Computed values

- Eu2PBr (R-3m, #166), -1% [11-20] uniaxial strain: r2SCAN average electron speed at the Fermi level 0.548 10⁵ m/s, near-E_F spin polarization 96.02 %, maximum spin magnetic moment on a single atom 6.517 μ_B
- ZrBaPI (R3m, #160): MS0 average electron speed at the Fermi level 1.713 10⁵ m/s